{"formula": "Ag2CdGeSe3Te", "sg": "Cm", "xc": "SOGGA", "unit-cell volume (Z = 2) [Å³]": 425.8, "volume per atom [Å³]": 26.61}
{"formula": "Gd2FeIrB4", "sg": "P21/m", "xc": "r2SCAN+rVV10", "unit-cell volume (16 atoms) [Å³]": 196.3}
{"formula": "Cr3MoFe16Rh4", "sg": "P-43m", "xc": "r²SCAN", "remark": "doubtful", "unit-cell volume [Å³]": 312.2, "number of atoms in the cell": 24, "volume per atom [Å³]": 13.01}
{"formula": "CaTaB4", "sg": "P6/mmm", "xc": "GGA-PBE", "unit-cell volume (6 atoms) [Å³]": 62.52, "volume per atom [Å³]": 10.42}
{"formula": "YSc2InN4", "sg": "Cccm", "xc": "GGA-PBEsol", "unit-cell volume [Å³]": 392.6, "number of formula units Z": 4}
{"formula": "MAX-phase Ti2GeC", "xc": "r²SCAN", "unit-cell volume (Z = 2) [Å³]": 106.4, "volume per atom [Å³]": 13.30}
{"formula": "Mg5NiIn", "sg": "P4/mmm", "xc": "MACE-MPA-0 (machine-learned potential)", "unit-cell volume [Å³]": 147.8, "number of formula units Z": 1}
{"formula": "ordered Sn0.75Si0.25", "sg": "I-42d", "xc": "r²SCAN", "unit-cell volume [Å³]": 494.9, "number of atoms in the cell": 16}
{"formula": "GaNbS2Se2", "sg": "Pm", "xc": "PBE+D3(BJ)", "unit-cell volume [Å³]": 129.2, "number of formula units Z": 1}
{"formula": "plutonium(III) bromide", "sg": "Cmcm", "xc": "optPBE-vdW", "unit-cell volume [Å³]": 492.3, "number of formula units Z": 4}
{"formula": "HfPtSi", "sg": "F-43m", "xc": "r²SCAN", "unit-cell volume (Z = 4) [Å³]": 224.3, "volume per atom [Å³]": 18.69}
{"formula": "3R-niobium(IV) sulfide", "sg": "R3m", "xc": "r2SCAN+D3(BJ)", "unit-cell volume (hexagonal axes) [Å³]": 174.2, "number of formula units Z": 3}
{"formula": "ordered Cs0.5Rb0.5LiO", "sg": "C2/m", "xc": "optB86b-vdW", "unit-cell volume [Å³]": 427.0, "number of atoms in the cell": 24}
{"formula": "Co2PtNi9", "sg": "P4/mmm", "xc": "GGA-PBE", "unit-cell volume [Å³]": 136.1, "number of atoms in the cell": 12}
{"formula": "Zr2AgCu", "sg": "P4mm", "xc": "GGA-PBEsol", "unit-cell volume [Å³]": 72.54, "number of atoms in the cell": 4}
{"formula": "LaHf2Al4", "sg": "I4/mmm", "xc": "MACE-MPA-0 (machine-learned potential)", "unit-cell volume (Z = 2) [Å³]": 289.1}